Crystal	Symmetry	Theory	Remark	Result
Zr2Ni	I4/mcm	EAM (force field)	-	cell volume V 213.4 Å³; number of formula units Z 4
Ba4Cu3AuAs4	Imm2, no. 44	r²SCAN	-	unit cell volume (24 atoms) 618.3 Å³
Sr3Hf2SnO9	P-3m1, no. 164	GGA-PBEsol	-	cell volume V 204.3 Å³; number of atoms in the cell 15; volume per atom 13.62 Å³
Na2SrMgBi2	P-4m2, no. 115	AM05	-	unit cell volume 205.7 Å³; number of formula units Z 1
Ga2InB2P5	Cm, no. 8	GGA-PBEsol	-	unit cell volume 341.6 Å³; number of atoms in the cell 20
sodium magnesium hydride (NaMgH3)	R-3, no. 148	r²SCAN	-	unit cell volume (hexagonal axes) 355.5 Å³; number of formula units Z 6
ZrCr2Se8	P-3m1	r²SCAN+D3(BJ)	-	unit cell volume 287.9 Å³; number of formula units Z 1; volume per atom 26.17 Å³
Ga3AlAs4	P-4m2	PET-OMat-S (machine-learned potential)	-	volume of the conventional unit cell 190.0 Å³; number of formula units Z 1
Ag2CdSiS4	I-42m, no. 121	r²SCAN	-	conventional cell volume (Z = 2) 356.5 Å³
PtAu	Pm-3m, no. 221	r²SCAN	-	volume of the unit cell 32.83 Å³; number of atoms in the cell 2
half-Heusler TiRhSb	-	vdW-DF	-	volume of the conventional unit cell 244.1 Å³; number of formula units Z 4
lithium niobate (LiNbO3)	P-3, no. 147	HSE	-	unit cell volume 115.7 Å³; number of formula units Z 2; volume per atom 11.57 Å³
Mg4In2N	I41/amd	r²SCAN+rVV10	-	unit cell volume 504.0 Å³; number of formula units Z 4
Ca2EuAsCl3	P4/mmm, no. 123	r²SCAN+rVV10	-	conventional cell volume (7 atoms) 194.7 Å³; volume per atom 27.81 Å³
Sr3CaO4	Pm-3m, no. 221	r²SCAN	-	unit cell volume 131.2 Å³; number of formula units Z 1
rubidium perchlorate (RbClO4)	P-3m1, no. 164	r²SCAN+rVV10	-	unit-cell volume (Z = 2) 238.6 Å³; volume per atom 19.88 Å³
CoPdAs	F-43m, no. 216	HSE	doubtful: a missing or small moment may come from starting with too little spin, or none	unit cell volume 173.9 Å³; number of formula units Z 4
Cu2TeS	P21, no. 4	PET-OMAD-S (machine-learned potential)	-	conventional cell volume 158.2 Å³; number of formula units Z 2; volume per atom 19.78 Å³
Rh3AgGa2	P4/mmm, no. 123	GGA-PBEsol	-	unit-cell volume 84.05 Å³; number of formula units Z 1
CsNaFeO3	Cmcm	r²SCAN+U	-	unit-cell volume 366.5 Å³; number of formula units Z 4
Ba7BiRu16O48	P31m, no. 157	r²SCAN	-	unit-cell volume (Z = 1) 1061 Å³
LaNiNb2O7F	P4/mmm, no. 123	r²SCAN	-	volume of the unit cell (12 atoms) 172.7 Å³; volume per atom 14.40 Å³
Y2Ni3AlSi4	P-4m2, no. 115	r²SCAN	-	cell volume V 152.5 Å³; number of atoms in the cell 10
CaPbF4	P4/mmm	r²SCAN+SOC	-	cell volume V (Z = 1) 91.82 Å³